* monoclinic HfW2O8 [No. 15]: HSE06 volume of the unit cell (44 atoms) 702.7 Å³